{"formula": "AgCuAl2Se4", "sg": "I-42m", "xc": "HSE06+SOC", "intrinsic σ/τ at 900 K [×10¹⁸ per Ω m s]": 0.00014}